r²SCAN+rVV10 with HSE06 band edges run on P63/mmc InSe(0001) on I41/amd TaBO4(110) finished: valence offset (film less substrate) = 3.79 eV, conduction offset (film less substrate) = -0.38 eV
rev-vdW-DF2 run on IrPt2W3 (space group P4/mmm, tetragonal) finished: volume = 15 Å³ per atom
DFT-HSE06 run on BaO3Pd (space group P63mc, hexagonal) finished: computed band gap = 3.5 eV
BLYP run on Zr2PdN (space group R3m), on the lattice of Ti2PdN finished: density of states within about 0.2 eV of the Fermi level = 0.512 states/eV per atom, mean Fermi velocity = 3.619 10⁵ m/s
r²SCAN+rVV10 run on KNaCuBr3 (space group P21/m) finished: energy above hull = 28 meV/atom, cohesive energy = 3.12 eV/atom, density = 3.66 g/cm³
DFT-r2SCAN run on Cu2Ge2Yb (space group I4/mmm, tetragonal) finished: states at the Fermi level per eV per atom of its element (Yb 5d) = 0.29, states at the Fermi level per eV per atom of its element (Yb 4f) = 1.12, states at the Fermi level per eV per atom of its element (Cu 3d) = 0.11, states at the Fermi level per eV per atom of its element (Ge 4s) = 0.036, states at the Fermi level per eV per atom of its element (Ge 4p) = 0.30
r²SCAN + SOC run on As3Ba (space group C2/m, monoclinic), conduction electrons (remark: The undoped crystal's own electrons and holes change the coefficient by 10 μV/K or more up to 10²⁰ per cm³ at 300 K, up to 10²⁰ at 600 K and up to 10²⁰ at 900 K, and the second set's often at heavier doping and lower temperature too. Those values, of which some even have their sign reversed, hang on the overlap, and on giving electrons and holes the same relaxation time. r2SCAN can close a real gap) finished: Seebeck coefficient at 300 K (doping 1e+18 per cm³) = 5 μV/K, Seebeck coefficient at 300 K (doping 1e+19 per cm³) = 2 μV/K, Seebeck coefficient at 300 K (doping 1e+20 per cm³) = -26 μV/K, Seebeck coefficient at 300 K (doping 1e+21 per cm³) = -37 μV/K
DFT-r2SCAN run on CuLa2OsSi6 (space group Amm2, orthorhombic) finished: density = 6.452 g/cm³, mean distance to the nearest neighbour = 2.538 Å, lattice constant a = 6.070 Å, lattice constant b = 6.092 Å, lattice constant c = 9.746 Å, mean distance from Cu to its 5 nearest neighbours = 2.424 Å
DFT-r2SCAN run on Ag2AuBa3 (space group Cmmm, orthorhombic) finished: wavelength (dip in reflectance) = 630 nm, reflectance (dip in reflectance) = 25 %
DFT-r2SCAN run on pyrite-type magnesium fluoride finished: net magnetic moment = 0.0 μB per atom
DFT-r2SCAN run on Al2GaInN4 (space group I-42m, tetragonal), +2.4% biaxial strain in the (001) plane finished: lowest optical phonon at the zone centre (negative if imaginary) = 177.8 cm⁻¹
DFT-r2SCAN run on AlEu (space group Pmmn, orthorhombic) finished: net magnetic moment = 3.7 μB per atom
r²SCAN + SOC run on NaS2Tb (space group R-3m, rhombohedral), conduction electrons finished: Seebeck coefficient at 900 K (doping 1e+18 per cm³) = -680 μV/K, Seebeck coefficient at 900 K (doping 1e+19 per cm³) = -482 μV/K, Seebeck coefficient at 900 K (doping 1e+20 per cm³) = -287 μV/K, Seebeck coefficient at 900 K (doping 1e+21 per cm³) = -119 μV/K
r²SCAN+rVV10 run on Ba2HfS2Te2 (space group I4/mmm, tetragonal), (1 0 0) facet, outermost layer Ba2HfS2Te2, subsurface Ba2HfS2Te2, from the bulk band edges finished: surface ionization energy = 4.7 eV
DFT-r2SCAN run on AgBO4Si (space group I-4, tetragonal), at 600 K finished: frequency below which heat is carried (50%) = 130 cm-1, frequency below which heat is carried (90%) = 425 cm-1
r²SCAN+rVV10 run on PSe3TeY (space group P-1, triclinic) finished: elastic constant (C24) = -1.5 GPa, elastic constant (C25) = 0.3 GPa, elastic constant (C26) = -7.4 GPa, elastic constant (C34) = 1.2 GPa, elastic constant (C35) = 1.8 GPa, elastic constant (C36) = 0.8 GPa
r²SCAN+U run on As2BaMoO8 (space group P-3, trigonal) finished: hole mass (in the ab plane) = 6.6 m_e, hole mass (along c) = 41 m_e
r²SCAN+rVV10 run on Cs2NaGdAt6 (space group Fm-3m) finished: field gradient Vzz (Cs) = 0.00 ×10²¹ V/m², field gradient Vzz (Na) = 0.00 ×10²¹ V/m², field gradient Vzz (Gd) = 0.00 ×10²¹ V/m², field gradient Vzz (At) = 26.9 ×10²¹ V/m², field gradient's asymmetry (At) = 0.00
DFT-r2SCAN run on CuS2Y (space group P212121, orthorhombic) finished: gap slope with pressure = -5.5 meV/GPa, computed gap slope with log volume = 0.44 eV, computed least direct gap slope with log volume = 0.44 eV, hydrostatic bulk modulus = 79.4 GPa
the learned potential PET-MAD, at its own relaxed structure and not DFT's run on ScSi3Y4 (space group I4/mcm, tetragonal) finished: volume in a learned potential, at its own relaxed structure = 23.70 Å³ per atom, formation energy in a learned potential, at its own relaxed structures = -0.770 eV per atom, energy above rivals in a learned potential, at its own relaxed structures = 35 meV per atom
r²SCAN+rVV10 run on Cs6GaSb3 (space group P21/m, monoclinic), (1 0 -1) facet, outermost layer Cs, subsurface Cs and Ga, from the bulk band edges finished: surface electron affinity = 1.3 eV
r²SCAN+rVV10 run on amorphous As47Te53 (remark: a learned potential made the glass) finished: density = 5.345 g/cm³, mean coordination = 2.52, mean bond length = 2.640 Å, formation energy = 0.116 eV/atom
r²SCAN+rVV10 run on AsBr6K3 (space group P21/c, monoclinic) finished: electron mass (along b) = 1.1 m_e, electron mass (at 14° from a) = 2.5 m_e, electron mass (at 14° from the normal to the ab plane) = 4.3 m_e
BLYP run on CaPtP (space group P213), neutral O interstitial, 24-atom cell finished: density of states within about 0.4 eV of the Fermi level = 0.345 states/eV per atom